| Formula | Symmetry | Functional | Result |
|---|---|---|---|
| Ti4Mn4Co4Sn3Ge | P-43m | r2SCAN+rVV10 | cell volume 210.2 Å³; number of formula units Z 1 |
| CrAu5 | Cmmm | DFT-PBEsol | cell volume (Z = 2) 199.3 Å³ |